[r²SCAN + SOC] Sr₃Ga₃Ge₂SbO₁₄ (P321, trigonal), p-type transport (remark: The holes are so heavy that they may hop rather than move in bands, which the calculation assumes): maximum S²σ/τ at 300 K = 11 ×10¹⁰ W/(m K² s), maximum S²σ/τ at 600 K = 12 ×10¹⁰ W/(m K² s), maximum S²σ/τ at 900 K = 11 ×10¹⁰ W/(m K² s)
[r²SCAN + SOC] cubic hafnium(IV) nitride, p-type transport: maximum S²σ/τ at 300 K = 6.5 ×10¹⁰ W/(m K² s), maximum S²σ/τ at 600 K = 23 ×10¹⁰ W/(m K² s), maximum S²σ/τ at 900 K = 46 ×10¹⁰ W/(m K² s)
[r²SCAN + SOC] C4H14O6P2Sn (P21/c), holes (remark: The holes are so heavy that they may hop rather than move in bands, which the calculation assumes): maximum S²σ/τ at 300 K = 6.4 ×10¹⁰ W/(m K² s), maximum S²σ/τ at 600 K = 7.1 ×10¹⁰ W/(m K² s), maximum S²σ/τ at 900 K = 6.7 ×10¹⁰ W/(m K² s)
[r²SCAN + SOC] rocksalt lanthanum nitride, p-type transport (remark: The undoped crystal's own electrons and holes change the coefficient by 10 μV/K or more up to 10¹⁹ per cm³ at 300 K, up to 10²⁰ at 600 K and up to 10²⁰ at 900 K, and the second set's often at heavier doping and lower temperature too. Those values, of which some even have their sign reversed, hang on the gap, and on giving electrons and holes the same relaxation time. r2SCAN usually makes a gap too narrow. HSE06 gives these bands a gap of 0.65 eV): maximum S²σ/τ at 300 K = 17 ×10¹⁰ W/(m K² s), maximum S²σ/τ at 600 K = 60 ×10¹⁰ W/(m K² s), maximum S²σ/τ at 900 K = 110 ×10¹⁰ W/(m K² s)
[r²SCAN + SOC] NaErS₂ (R-3m, rhombohedral), electron carriers: maximum S²σ/τ at 300 K = 13 ×10¹⁰ W/(m K² s), maximum S²σ/τ at 600 K = 35 ×10¹⁰ W/(m K² s), maximum S²σ/τ at 900 K = 63 ×10¹⁰ W/(m K² s)
[r²SCAN + SOC] perovskite holmium scandate, p-type transport: (PF/τ)_max (300 K, abs(S) ≥ 100 μV/K) = 7.8 ×10¹⁰ W/(m K² s)
[HSE06 + SOC] BaAs₂P (C2/m, monoclinic), p-type transport: maximum S²σ/τ at 300 K = 5.5 ×10¹⁰ W/(m K² s), maximum S²σ/τ at 600 K = 14 ×10¹⁰ W/(m K² s), maximum S²σ/τ at 900 K = 23 ×10¹⁰ W/(m K² s)
[r²SCAN + SOC] BaSn(BO₃)₂ (R-3, rhombohedral), electron carriers: maximum S²σ/τ at 300 K = 3.8 ×10¹⁰ W/(m K² s), maximum S²σ/τ at 600 K = 12 ×10¹⁰ W/(m K² s), maximum S²σ/τ at 900 K = 21 ×10¹⁰ W/(m K² s)
[HSE06 + SOC] Ca₃Ni₇B₂ (R-3m, rhombohedral), electron carriers: maximum S²σ/τ at 300 K = 11 ×10¹⁰ W/(m K² s), maximum S²σ/τ at 600 K = 19 ×10¹⁰ W/(m K² s), maximum S²σ/τ at 900 K = 16 ×10¹⁰ W/(m K² s)
[r²SCAN + SOC] BiAuSeS (R3m, rhombohedral), p-type transport (remark: The undoped crystal's own electrons and holes change the coefficient by 10 μV/K or more up to 10¹⁹ per cm³ at 600 K and up to 10²⁰ at 900 K, and the second set's often at heavier doping and lower temperature too. Those values, of which some even have their sign reversed, hang on the gap, and on giving electrons and holes the same relaxation time. r2SCAN usually makes a gap too narrow. HSE06 gives these bands a gap of 0.71 eV): maximum S²σ/τ at 300 K = 41 ×10¹⁰ W/(m K² s), maximum S²σ/τ at 600 K = 85 ×10¹⁰ W/(m K² s), maximum S²σ/τ at 900 K = 110 ×10¹⁰ W/(m K² s)
[HSE06 + SOC] KNaThF6 (P-3), holes (remark: The holes are so heavy that they may hop rather than move in bands, which the calculation assumes): maximum S²σ/τ at 300 K = 5.3 ×10¹⁰ W/(m K² s), maximum S²σ/τ at 600 K = 5.1 ×10¹⁰ W/(m K² s), maximum S²σ/τ at 900 K = 4.7 ×10¹⁰ W/(m K² s)
[r²SCAN + SOC] ScGaF₆ (Fm-3m, cubic), electron carriers (remark: The electrons are so heavy that they may hop rather than move in bands, which the calculation assumes): maximum S²σ/τ at 300 K = 7.7 ×10¹⁰ W/(m K² s), maximum S²σ/τ at 600 K = 6.0 ×10¹⁰ W/(m K² s), maximum S²σ/τ at 900 K = 5.5 ×10¹⁰ W/(m K² s)
[r²SCAN + SOC] Sb₂Te₂S (R-3m, rhombohedral), p-type transport (remark: The undoped crystal's own electrons and holes change the coefficient by 10 μV/K or more up to 10¹⁸ per cm³ at 300 K, up to 10¹⁹ at 600 K and up to 10¹⁹ at 900 K, and the second set's often at heavier doping and lower temperature too. Those values hang on the gap, and on giving electrons and holes the same relaxation time. r2SCAN usually makes a gap too narrow. HSE06 gives these bands a gap of 0.15 eV): (PF/τ)_max (300 K, abs(S) ≥ 100 μV/K) = 18 ×10¹⁰ W/(m K² s)
[HSE06 + SOC] Cs₂SiSe₄ (C2/m, monoclinic), p-type transport: maximum S²σ/τ at 300 K = 11 ×10¹⁰ W/(m K² s), maximum S²σ/τ at 600 K = 16 ×10¹⁰ W/(m K² s), maximum S²σ/τ at 900 K = 17 ×10¹⁰ W/(m K² s)
[HSE06 + SOC] β-disodium disulfide (P6₃/mmc, hexagonal), p-type transport: maximum S²σ/τ at 300 K = 19 ×10¹⁰ W/(m K² s), maximum S²σ/τ at 600 K = 46 ×10¹⁰ W/(m K² s), maximum S²σ/τ at 900 K = 63 ×10¹⁰ W/(m K² s)
[HSE06 + SOC] C₈H₈Cl₂N₄Zn (Ccce, orthorhombic), p-type transport: maximum S²σ/τ at 300 K = 5.3 ×10¹⁰ W/(m K² s), maximum S²σ/τ at 600 K = 7.9 ×10¹⁰ W/(m K² s), maximum S²σ/τ at 900 K = 7.6 ×10¹⁰ W/(m K² s)